Computed values

r2SCAN+rVV10 predicts that Y6SnSe4 (Cmcm) has a net spin moment (with spin-orbit coupling) of 1.00 μB per formula unit. r2SCAN predicts that the (0001) surface of SrGeWO6 (P312) (terminated by half a layer of Sr over 3 O) has an outer atoms move out from slab middle (Sr) of -0.51 Å. r2SCAN+rVV10 with HSE06 band edges gives a tetragonal SnO2 (110)/cubic CsHgF3 (110) junction, fit 4 a valence offset (film less substrate) of -1.22 eV and a conduction offset (film less substrate) of -0.697 eV. r2SCAN+rVV10 predicts that Fm-3m Pt(100) on Fm-3m MgSe(100) has a shortest distance across of 2.63 Å and an interface dipole of 2.28 eV. PET-OMAD-S (machine-learned potential) gives ZrAgGa2 (P4/mmm) (P = 6 GPa) a lowest optical phonon at the zone centre (negative if imaginary) of 94.63 cm⁻¹. r2SCAN predicts that CoIn2GaO6 (Amm2) has a volume of 11.5 Å³/atom. r2SCAN + spin-orbit coupling predicts that free holes in ZrIrBi (F-43m) (remark: The undoped crystal's own electrons and holes change the coefficient by 10 μV/K or more up to 10¹⁸ per cm³ at 600 K and up to 10¹⁹ at 900 K, and the second set's often at heavier doping and lower temperature too. Those values, of which some even have their sign reversed, hang on the gap, and on giving electrons and holes the same relaxation time. HSE06 gives these bands a gap of 0.77 eV) has a Seebeck coefficient at 600 K (doping 1e+18 per cm³) of 375 μV/K, a Seebeck coefficient at 600 K (doping 1e+19 per cm³) of 395 μV/K, a Seebeck coefficient at 600 K (doping 1e+20 per cm³) of 215 μV/K and a Seebeck coefficient at 600 K (doping 1e+21 per cm³) of 108 μV/K. r2SCAN gives Ca2VN3 (C2/c) a bulk modulus of 103 GPa. r2SCAN predicts that Sc3RuAg2 (P4/mmm) has a plasma frequency of 4.74 eV, a rms Fermi velocity of 5.18 ×10⁵ m/s, a resistivity times mean free path of 12.2 ×10⁻¹⁶ Ω m², a lowest plasma frequency of 4.53 eV, a highest plasma frequency of 5.12 eV and a resistivity times mean free path along best axis of 10.4 ×10⁻¹⁶ Ω m². r2SCAN with HSE06 band edges gives a Tb-on-In substitution in cubic spinel ZnIn2O4 (growth conditions giving the lowest defect formation energy) a formation energy with Fermi level in mid gap of 0.76 eV. r2SCAN+rVV10 gives C9H12CuN2O7 (P-1) a formation energy of -0.57 eV/atom. r2SCAN gives Sr8NiRh2 (P-1) a states at the Fermi level per eV per atom of its element (Sr 4d) of 0.48, a states at the Fermi level per eV per atom of its element (Ni 3d) of 0.14 and a states at the Fermi level per eV per atom of its element (Rh 4d) of 0.42. r2SCAN predicts that VNiRhIr (Pmmm) has a mean interband ε2 from 800 to 2500 nm of 63. r2SCAN predicts that Sr2Pd3AlSn4 (P-4m2) has a density of 7.05 g/cm³. r2SCAN+rVV10 gives NaYTe2 (R-3m) an electron density of states mass of 1.3 m_e, an effective density of conduction states at 300 K of 3.7e+19 per cm³, a distance to the next conduction band of 1.98 eV, a hole mass of 0.54 m_e, a hole density of states mass of 1.1 m_e and an effective density of valence states at 300 K of 2.9e+19 per cm³. B3PW91 gives Hf3ZrS7Se (P3m1) an onset of strong absorption (10 per μm) of 2.910 eV, a reflectance at 589 nm of 25.44 %, a refractive index at 589 nm of 3.035, an extinction coefficient at 589 nm of 0.000, a refractive index at 193 nm of 2.915 and an extinction coefficient at 193 nm of 1.273.